Calculated properties

crystal  space group  functional  remark  result
RuNdSr2O6  Fm-3m  DFT (r2SCAN)  doubtful  unit cell volume (Z = 4) 581.7 Å³
Al2Au4TiSc  P4/mmm  hybrid DFT (HSE06)  -  unit cell volume (Z = 1) 136.1 Å³